When monoclinic BiSn2Zn2P2As in C2 is calculated with HISS, the unit-cell volume (Z = 2) is 408.2 Å³. When dhcp Al in P6_3/mmc is calculated with PBE+D3(BJ), the unit-cell volume is 63.56 Å³ and the number of atoms in the cell is 4. When orthorhombic Ni3PtSi4 in Amm2 is calculated with DFT (PBEsol), the unit-cell volume (16 atoms) is 193.4 Å³. We ran RPBE on trigonal ZnPbSeTe in P3m1 and found that its unit-cell volume (4 atoms) is 143.4 Å³. When tetragonal MnTiTe8 in P422 is calculated with PET-OMat-S (machine-learned potential), the unit-cell volume is 303.7 Å³ and the number of formula units Z is 1. When hexagonal HgS in P6_3mc is calculated with PET-OMat-S (machine-learned potential), the unit-cell volume (12 atoms) is 323.8 Å³. We ran LAK on cubic Ir in Im-3m (remark: doubtful) and found that its unit-cell volume (2 atoms) is 31.44 Å³ and its volume per atom is 15.72 Å³. We ran DFT (PBEsol) on Pt3Au6ZnHg2 in Cmm2 and found that its unit-cell volume (24 atoms) is 401.1 Å³ and its volume per atom is 16.71 Å³. When monoclinic SnInAu6Sc8 in C2/m is calculated with r2SCAN meta-GGA, the unit-cell volume is 648.0 Å³, the number of atoms in the cell is 32 and the volume per atom is 20.25 Å³. When monoclinic VLiO2 in C2/m is calculated with r2SCAN+U, the unit-cell volume is 71.52 Å³ and the number of atoms in the cell is 8. When orthorhombic RuCoTi2Ge2 in Pmc2_1 is calculated with HSE06 hybrid DFT, the unit-cell volume is 171.1 Å³ and the number of formula units Z is 2. We ran r2SCAN meta-GGA on orthorhombic SnMn2OF4 in Imm2 and found that its unit-cell volume (Z = 2) is 226.6 Å³. When rhombohedral PtFeO2 in R-3m is calculated with r2SCAN+U, the unit-cell volume (hexagonal axes) is 139.3 Å³, the number of atoms in the cell is 12 and the volume per atom is 11.61 Å³. When orthorhombic GaInSe2 in Imma is calculated with DFT (PBEsol), the unit-cell volume is 715.6 Å³ and the number of formula units Z is 8. We ran EAM (force field) on face-centered cubic Pd and found that its unit-cell volume (4 atoms) is 58.88 Å³. When Ti3Fe4Ga in P4/mmm is calculated with DFT (PBEsol), the unit-cell volume is 97.36 Å³ and the number of formula units Z is 1.